Crystal & Theory & Remark & Result \\
\hline
junction between AlGaSb (Al content 75%) and InGaAs (In content 87.5%), pseudomorphic on Al$_{0.6875}$Ga$_{0.3125}$Sb(001) & HSE06 with spin–orbit coupling & - & electron barrier from the first layer into the second -1.438 eV; hole barrier from the first layer into the second 0.178 eV; computed first layer's gap 1.411 eV; computed second layer's gap 0.151 eV \\
junction between AlGaAs (Al content 62.5%) and AlGaAs (Al content 37.5%), pseudomorphic on GaAs(110) & HSE06 with spin–orbit coupling & - & electron barrier from the first layer into the second 1.11e-05 eV; hole barrier from the first layer into the second -0.141 eV; computed first layer's gap 1.95 eV; computed second layer's gap 1.81 eV \\
GaAs0.0625Sb0.9375/AlAs0.0625Sb0.9375 on GaSb(001) & HSE06 with spin–orbit coupling & - & electron barrier from the first layer into the second 0.525 eV; hole barrier from the first layer into the second 0.477 eV; computed first layer's gap 0.500 eV; computed second layer's gap 1.502 eV \\
PbHfO3/BiScO3 on BaSnO3(001) & a dielectric-dependent hybrid with spin–orbit coupling & this method failed a lab check: barrier for electrons & electron barrier from the first layer into the second -0.090 eV \\
junction between KTaO$_3$ and AgTa$_{0.25}$Sb$_{0.75}$O$_3$, pseudomorphic on SrTiO$_3$(001) & a dielectric-dependent hybrid with spin–orbit coupling & this method failed a lab check: barrier for electrons & electron barrier from the first layer into the second -0.897 eV \\
junction between AlGaN (Al content 93.75%) and InAlN (In content 6.25%), pseudomorphic on Al$_{0.25}$Ga$_{0.75}$N(10−10) & HSE06 with spin–orbit coupling & - & electron barrier from the first layer into the second -0.261 eV; computed first layer's gap 5.09 eV; computed second layer's gap 4.63 eV \\
junction between InP and In$_{0.5}$Al$_{0.1875}$Ga$_{0.3125}$As, pseudomorphic on InP(110) & HSE06 with spin–orbit coupling & - & electron barrier from the first layer into the second -0.106 eV; hole barrier from the first layer into the second -0.357 eV; computed first layer's gap 1.384 eV; computed second layer's gap 0.921 eV \\
junction between AlAsP (P content 37.5%) and GaAsP (P content 68.75%), pseudomorphic on AlAs$_{0.625}$P$_{0.375}$(001) & HSE06 with spin–orbit coupling & - & electron barrier from the first layer into the second 0.307 eV; hole barrier from the first layer into the second -0.500 eV; computed first layer's gap 2.026 eV; computed second layer's gap 1.834 eV \\